DFT results

| crystal | symmetry | method | remark | result |
|---|---|---|---|---|
| Sn2TiNbO6 | P4/mmm, no. 123 | DFT-LDA | - | net moment 0.00 μB/formula unit |
| Ba3Sr7Ga4 | C2/m, no. 12 | r2SCAN meta-GGA | - | magnetic moment 1.87 μB per formula unit |
| Na4AuFeO5 | Cmcm, no. 63 | PBE+U | - | total spin moment 0.00 μB per formula unit |
| RhNb2O7 | P4/mbm | r2SCAN+rVV10 | the magnetic order is undecided | magnetic moment 0.00 μB/formula unit |
| Sc2MnFeIr2Al2 | P-4m2, no. 115 | SCAN+rVV10 | another spin order may be lower | magnetic moment per formula unit 3.45 μB |
| CoAg | P63/mmc, no. 194 | DFT (PBEsol) | another spin order may be lower | total spin moment 1.68 μB per formula unit |
| Cs2AgMn3F12 | R-3m, no. 166 | r2SCAN meta-GGA | another spin order may be lower | total magnetic moment 11.99 μB per formula unit |
| La4RhSn4 | C2/m | r2SCAN meta-GGA | - | total spin moment 0.00 μB per formula unit |
| Cu2RuWO6 | I4/mmm, no. 139 | r2SCAN meta-GGA | the magnetic order is undecided | net moment per formula unit 1.3 μB |
| Mg14CdSn | P-6m2, no. 187 | r2SCAN meta-GGA | - | magnetic moment 0.00 μB/formula unit |
| PrPdAu | C2/m | r2SCAN meta-GGA | 4f moments left out | magnetic moment 0.00 μB per formula unit |
| InMnVBr6 | P312, no. 149 | rMGGAC | another spin order may be lower | magnetic moment 7.00 μB/formula unit |
| CsSc18C9 | P-31m, no. 162 | r2SCAN meta-GGA | the magnetic order is undecided | M_tot per f.u. 0.00 μ_B |
| La8Sn5Te | I-4 | r2SCAN meta-GGA | the magnetic order is undecided | total magnetic moment 1.84 μB per formula unit |
| CuS | I4/mmm | DFT (PBE) | - | net moment per formula unit 0.00 μB |
| LuCr2AlO6 | R3, no. 146 | HSEsol | another spin order may be lower | magnetic moment per formula unit 6.0 μB |
| Na2Ni3(PO4)2(OH)2 | C2/m, no. 12 | r2SCAN meta-GGA | - | total spin moment 0.00 μB per formula unit |
| Au3ScCl6 | P-31c, no. 163 | r2SCAN+rVV10 | - | magnetic moment 0.00 μB/formula unit |
| Sm2Mn3Sb4S12 | C2/m, no. 12 | PBE0 | in its own antiferromagnetic order; 4f moments left out | total spin moment per formula unit 0.00 μB |
| CsCl-type ZrIr | - | r2SCAN meta-GGA | - | magnetic moment per formula unit 0.00 μB |
| CrRh3 | Pm-3m, no. 221 | DFT-LDA | other calculations of this phase find no net moment | M_tot 1.10 μB per formula unit |
| Mo9O23F8 | Pc, no. 7 | r2SCAN+U+rVV10 | - | magnetic moment per formula unit 0.00 μB |
| D024 HfPd3 | - | r2SCAN+rVV10 | - | total spin moment 0.00 μB per formula unit |
| K2FeNiCl6 | C2, no. 5 | M06-SX | another spin order may be lower | net magnetic moment 6.0 μB/formula unit |
| Mn(OH)4 | Pc, no. 7 | r2SCAN+rVV10 | - | M_tot 0.00 μB per formula unit |
| Eu2Pd4AsP3 | Amm2, no. 38 | HSE06 hybrid DFT | another spin order may be lower | total magnetic moment 13.74 μB per formula unit |
| Cr3Ru5As4 | Pm, no. 6 | DFT (PBE) | - | total magnetic moment per formula unit 2.06 μB |
| K2NaScBi2 | Ibam, no. 72 | r2SCAN+rVV10 | - | net magnetic moment 0.00 μB/formula unit |
| CeNF | P4/nmm, no. 129 | r2SCAN+rVV10 | - | net magnetic moment 0.00 μB per formula unit |
| Na2Hg2MnS4 | P42/n, no. 86 | DFT (PBE) | - | total spin moment 0.00 μB/formula unit |
| Be3V2O8 | C2, no. 5 | HSEsol | - | M_tot 0.00 μB per formula unit |
| Ruddlesden-Popper Sr3Fe2O6 | - | PBE+U | - | net moment 0.00 μB/formula unit |